According to r²SCAN, Li4UZrN4 (space group P-3m1) has an average volume per atom of 10.8 Å3/atom.